Computed values

PBEsol+DMFT gives a (0 1 0)-oriented orthorhombic RuCrP2 surface (Pmc21) (film 12.2 angstroms in thickness) a γ of 15.184 mJ/(mol K²).
r²SCAN+rVV10 gives non-crystalline Al0.53Y0.24Hf0.23O1.615 (remark: a learned potential made the glass) a lattice vibrational entropy at 300 K of 2.04 k_B per atom and a vibrational zero-point energy of 77.6 meV/atom.